DFT results

Formula	Space group	System	Functional	Result
B1 C2 F15 Se1	P1, triclinic	gap: G0W0	the Bethe-Salpeter equation (on r²SCAN's bands)	lowest singlet exciton binding energy from the Bethe–Salpeter equation 4.101 eV; energy separation from S_1 to the first bright excitonic state 0.000 meV; E(first non-dark singlet) − E(S_1) 0.000 meV; total oscillator strength density of the lowest-lying bright exciton 0.19 per nm³; oscillator strength of the first bright exciton along its strongest polarization direction 0.6 per nm³; ΔE_ST 1300.6 meV
Ca(OH)Br	P63mc	-	the Bethe-Salpeter equation (on r²SCAN's bands)	lowest singlet exciton binding energy from the Bethe–Salpeter equation 0.525 eV; energy separation from S_1 to the first bright excitonic state 0.000 meV; E(first non-dark singlet) − E(S_1) 0.000 meV
F1 N1 O1	P2_12_12_1, orthorhombic	-	the Bethe-Salpeter equation (on r²SCAN's bands)	lowest singlet exciton binding energy from the Bethe–Salpeter equation 4.702 eV; energy separation from S_1 to the first bright excitonic state 2448 meV; E(first non-dark singlet) − E(S_1) 0.000 meV; total oscillator strength density of the lowest-lying bright exciton 0.23 per nm³; oscillator strength of the first bright exciton along its strongest polarization direction 0.7 per nm³; ΔE_ST 889.6 meV